DFT results

1. Lu$_2$HfO$_5$ (Cmcm), temperature: 300: Boltzmann equation in r²SCAN avg. lattice thermal conductivity (LTC) at 300 K with the r2SCAN meta-GGA 12.2 W m-1 K-1, minimum principal component of κ$_{ph}$(300 K) from the BTE at the r²SCAN level 8.85 W m-1 K-1, ratio of maximum to minimum directional lattice thermal conductivity at 300 K from the Boltzmann transport equation with the r2SCAN functional 1.68, average phonon broadening relative to mode frequency at 300 K from the BTE with the r2SCAN functional 1.57 %, off-diagonal share of the lattice thermal conductivity at 300 K from r2SCAN Boltzmann transport 2.57 %